compound; symmetry; functional; remark; result
molybdenum manganese rhodium silicide (MoMnRhSi); F-43m; r2SCAN; -; volume of the conventional unit cell (Z = 4) 214.1 Å³
Ta-W compound TaW7; P2/m; GFN1-xTB (tight binding); -; "volume of the conventional unit cell 133.9 Å³; number of atoms in the cell 8"
Ba4Mg2CuAuSn4; Imm2; r2SCAN+SOC; -; "volume of the conventional unit cell 798.1 Å³; number of atoms in the cell 24"
sodium copper oxide (Na2CuO2); Immm; r2SCAN; -; volume of the conventional unit cell (10 atoms) 129.2 Å³
CsLiS; P63/mmc; PET-OMAD-S (machine-learned potential); -; "volume of the conventional unit cell 159.4 Å³; number of atoms in the cell 6; volume per atom 26.56 Å³"
In6NP3Sb2; P3m1; MACE-MPA-0 (machine-learned potential); -; "volume of the conventional unit cell 330.1 Å³; number of formula units Z 1"
Mn-Fe-Pt-Ni compound Mn2Fe3Pt2Ni; Pmm2; r2SCAN; not the ground state; "volume of the conventional unit cell 108.6 Å³; number of atoms in the cell 8"
Zr3TiN4O2; Amm2; r2SCAN+D3(BJ)-ATM; -; "volume of the conventional unit cell 335.4 Å³; number of formula units Z 2; volume per atom 16.77 Å³"
lead zirconium oxide (Pb3ZrO5); I4/mcm; LDA; -; volume of the conventional unit cell (Z = 4) 556.5 Å³
tantalum platinum selenide (Ta2PtSe6); P-31m; r2SCAN+D4; -; "volume of the conventional unit cell 209.5 Å³; number of atoms in the cell 9; volume per atom 23.28 Å³"
radium zirconium oxide (RaZrO3); Pm-3m; r2SCAN; -; "volume of the conventional unit cell (5 atoms) 76.50 Å³; volume per atom 15.30 Å³"
ilmenite-type LiTaO3; -; revPBE; -; "volume of the conventional unit cell (hexagonal axes) 358.7 Å³; number of formula units Z 6"
W3Mo3Al2; Pmm2; MS1; -; "volume of the conventional unit cell (8 atoms) 121.2 Å³; volume per atom 15.15 Å³"
zinc-blende Sn0.5Ge0.5; -; GFN1-xTB (tight binding); -; "volume of the conventional unit cell 226.3 Å³; number of atoms in the cell 8"
In2SbP; I-42d; HSE06; -; "volume of the conventional unit cell 479.4 Å³; number of atoms in the cell 16"
HfVZrCrN4; Pmm2; PBEsol; -; volume of the conventional unit cell (8 atoms) 81.30 Å³
AgAu2In; F-43m; PBEsol; -; "volume of the conventional unit cell (Z = 4) 287.4 Å³; volume per atom 17.96 Å³"
Sc3NiZn2; P4/mmm; r2SCAN; -; volume of the conventional unit cell (Z = 1) 104.9 Å³
Cd3Zn2S4Te; Imm2; SevenNet-l3i5 (machine-learned potential); -; "volume of the conventional unit cell 504.7 Å³; number of formula units Z 2"
yttrium aluminum nitride (YAl3N4); Cmmm; r2SCAN; -; "volume of the conventional unit cell (16 atoms) 159.0 Å³; volume per atom 9.938 Å³"
hexagonal GaS; -; LDA; -; volume of the conventional unit cell (8 atoms) 165.2 Å³
Pd-Co-Sn compound Pd4Co3Sn2; C2/m; PET-OMat-S (machine-learned potential); -; "volume of the conventional unit cell 270.4 Å³; number of formula units Z 2"
ordered Al0.25In0.75N; Amm2; PBEsol; -; "volume of the conventional unit cell (16 atoms) 235.5 Å³; volume per atom 14.72 Å³"
indium gallium aluminum arsenide (In2Ga2AlAs5); R3m; r2SCAN; -; volume of the conventional unit cell (hexagonal axes, 30 atoms) 750.9 Å³